At the r2SCAN+rVV10 level, GaCsGe₄Se₁₀ in #82 shows a unit-cell volume of 1171 Å³ and a number of atoms in the cell of 32.
At the PBEsol level, Zn₅AuPd₄ in #123 shows a unit-cell volume (Z = 1) of 140.4 Å³.
At the r²SCAN level, MgSbSeSI in #12 shows a cell volume (20 atoms) of 537.1 Å³.
At the LDA level, rock-salt scandium(III) nitride in #225 shows a cell volume V of 86.45 Å³ and a number of formula units Z of 4.
According to r2SCAN+U, SnCu₂KF₈ in #2 has a conventional cell volume of 179.3 Å³ and a number of formula units Z of 1.
At the r²SCAN level, elpasolite BiNaCs₂F₆ shows a cell volume V of 767.6 Å³ and a number of atoms in the cell of 40.
At the r²SCAN level, Ga₂MgSiP₄ in #121 shows a volume of the unit cell (16 atoms) of 329.4 Å³ and a volume per atom of 20.59 Å³.
According to PBEsol0+SOC, Pb₃Mg₃Se₅Te in #156 has a volume of the unit cell of 384.7 Å³ and a number of atoms in the cell of 12.
According to r²SCAN, MnCu₂Ge in #123 has a volume of the conventional unit cell of 51.92 Å³ and a number of formula units Z of 1.
At the revTPSS level, SnTi₂Mg in #123 shows a unit cell volume of 73.09 Å³ and a number of atoms in the cell of 4.
According to PBEsol, YMn4Si2 in Cmmm has a cell volume (Z = 2) of 188.6 Å³ and a volume per atom of 13.47 Å³.
According to r²SCAN, MoTaN₂ in #194 has a volume of the unit cell of 83.56 Å³ and a number of formula units Z of 2.